First-principles data

| formula | symmetry | functional | result |
|---|---|---|---|
| La4Sn2O | I4/mmm | r²SCAN | interband contribution to ε2 at 3 eV 12; interband contribution to ε2 at 5 eV 6.6 |
| LaPtSi | I4_1md | r²SCAN | interband contribution to ε2 at 0.5 eV 54; interband contribution to ε2 at 0.75 eV 46; interband contribution to ε2 at 1 eV 41; interband contribution to ε2 at 1.25 eV 25; interband contribution to ε2 at 1.5 eV 18; interband contribution to ε2 at 2 eV 11 |
| Ni4GaP | Pmc2_1 | r²SCAN | interband contribution to ε2 at 0.5 eV 40; interband contribution to ε2 at 0.75 eV 39; interband contribution to ε2 at 1 eV 41; interband contribution to ε2 at 1.25 eV 35; interband contribution to ε2 at 1.5 eV 26; interband contribution to ε2 at 2 eV 22 |
| FeRh4ZnGa2 | P4/mmm | r²SCAN | interband contribution to ε2 at 0.5 eV 20; interband contribution to ε2 at 0.75 eV 24; interband contribution to ε2 at 1 eV 19; interband contribution to ε2 at 1.25 eV 23; interband contribution to ε2 at 1.5 eV 24; interband contribution to ε2 at 2 eV 26 |
| Y5Mg4Ru4 | I4/m | r²SCAN | interband contribution to ε2 at 0.5 eV 67; interband contribution to ε2 at 0.75 eV 49; interband contribution to ε2 at 1 eV 37; interband contribution to ε2 at 1.25 eV 33; interband contribution to ε2 at 1.5 eV 37; interband contribution to ε2 at 2 eV 23 |
| Y2HfN3 | Immm | r²SCAN | interband contribution to ε2 at 0.5 eV 9.6; interband contribution to ε2 at 0.75 eV 4.5; interband contribution to ε2 at 1 eV 3.6; interband contribution to ε2 at 1.25 eV 1.4; interband contribution to ε2 at 1.5 eV 0.76; interband contribution to ε2 at 2 eV 0.32 |
| Sc3Ru2Ge3 | Cmcm | r²SCAN | interband contribution to ε2 at 3 eV 16; interband contribution to ε2 at 5 eV 9.0 |
| Zr4Cu2S | C2/m | r²SCAN | interband contribution to ε2 at 0.5 eV 72; interband contribution to ε2 at 0.75 eV 45; interband contribution to ε2 at 1 eV 38; interband contribution to ε2 at 1.25 eV 27; interband contribution to ε2 at 1.5 eV 23; interband contribution to ε2 at 2 eV 16 |